compound; space group; functional; remark; result
HgZnTe2; P-4m2; r2SCAN + SOC; The undoped crystal's own electrons and holes change the coefficient by 10 μV/K or more up to 10¹⁸ per cm³ at 600 K and up to 10¹⁹ at 900 K, and the second set's often at heavier doping and lower temperature too. Those values, of which some even have their sign reversed, hang on the gap, and on giving electrons and holes the same relaxation time. r2SCAN usually makes a gap too narrow. HSE06 gives these bands a gap of 0.67 eV; "Seebeck tensor component S_aa at 300 K without doping -383 μV/K; Seebeck tensor component S_aa at 600 K without doping -218 μV/K; Seebeck tensor component S_aa at 900 K without doping -153 μV/K; Seebeck coefficient along c at zero doping and T = 300 K -415 μV/K; Seebeck coefficient along c at zero doping and T = 600 K -208 μV/K; Seebeck coefficient along c at zero doping and T = 900 K -142 μV/K"
Pd6Au5Ga; Immm, No. 71; r²SCAN; -; "PDOS(E_F) of palladium 4d orbitals per eV per atom of Pd 0.22; PDOS(E_F) of gold 5d orbitals per eV per atom of Au 0.099; PDOS(E_F) of gallium 4s orbitals per eV per atom of Ga 0.075; PDOS(E_F) of gallium 4p orbitals per eV per atom of Ga 0.25"
Hf4SiC2; Cmcm, No. 63; r²SCAN; -; "N(E_F) with SOC 0.33 per eV per atom; E_coh (SOC) 7.18 eV atom⁻¹"
Ba2SrSn2O7; I4/mmm, No. 139; r²SCAN; without LO-TO splitting; top zone-centre optical mode 746 1/cm